Simulation summary

Crystal, Symmetry, Case, Functional, Remark, Result
La3RhSb, #62, -, r2SCAN+rVV10, -, antimony 5s occupation number per atom 1.5; occupied Sb 5s band centre relative to E_F -9.36 eV; antimony 5p occupation number per atom 3.7; occupied Sb 5p band centre relative to E_F -2.60 eV
MgGeN2O8, #12, -, DFT (PBEsol), without LO-TO splitting, ω_max(Γ) 1348 cm⁻¹
MoO(P2O7), #62, -, r2SCAN meta-GGA, -, EFG V_zz (Mo) -5.89 ×10²¹ V/m²; Mo-site field-gradient asymmetry parameter 0.94; magnitude of C_Q(Mo) 3.13 MHz; maximum molybdenum nuclear quadrupole resonance (NQR) frequency 0.836 MHz
Cu4Au, #71, -, r2SCAN meta-GGA, -, electronic density of states at the Fermi level N(E_F) 0.28 per eV per atom
NbRuAl2, #123, -, DFT (PBEsol), -, lowest q = 0 optical phonon frequency ν_opt (minus sign if imaginary) 142.7 cm⁻¹; e-ph resistivity at 300 K (I ∥ ab) 16.21 μΩ·cm; phonon resistivity ρ_ph parallel to c at T = 300 K 16.96 μΩ·cm; λ 0.443; electron MFP at 300 K 6.608 nm
Ga2SiO5, #62, -, r2SCAN meta-GGA, -, average volume per atom 11.3 Å³ per atom
UAl2Si, #123, -, r2SCAN meta-GGA, -, net magnetic moment μ 0.00 μ_B/atom
Sr2PtCuP2 (10-11), #187, Sr termination above Pt, r2SCAN meta-GGA, -, workfunction 2.67 eV
MnRuBr6, #12, -, rev-vdW-DF2, -, calculated band gap 0.00 eV
K2CuNbSe4, Fddd, -, r2SCAN meta-GGA, -, density ρ 3.87 g/cm3; energy relative to competing phases -4 meV/atom; cohesive energy E_c 3.88 eV per atom
SnBr2, C2/m, -1.5% uniaxial strain along [100], rVV10, -, lowest q = 0 optical phonon frequency ν_opt (minus sign if imaginary) 24.03 cm⁻¹
monoclinic LaVO4(011) deposited on tetragonal CuGaSe2(101), -, -, r2SCAN+rVV10, -, separation work 0.561 J/m²; minimum interfacial distance 1.92 angstrom; interface dipole (ID) -0.686 eV
CdNpTiO6, #163, -, r2SCAN+U, -, net magnetic moment μ 0.11 μ_B/atom
Sr3Nb2MoO9, #164, -, r2SCAN+U, -, electronic density of states at the Fermi level N(E_F) 0.14 per eV per atom
Fe3Se4S2, #6, -, r2SCAN meta-GGA, -, m_e* (DOS) 3.0 m₀; effective DOS N_c (T = 300 K) 1.3e+20 cm⁻³; energy difference between the first and second conduction bands 0.04 eV; m_h 0.94 m₀; hole DOS mass m_dh 1.4 m₀; effective valence band density of states (300 K) 4.1e+19 cm⁻³
Cu3(PO4)2, #2, -, r2SCAN meta-GGA, -, "O rms displacement from equilibrium along a, ⟨u_a²⟩^(1/2), at 298 K 0.088 angstrom; root-mean-square displacement of oxygen atoms along b at 298 K 0.097 angstrom; root-mean-square displacement of oxygen along the c axis at 298 K 0.088 angstrom"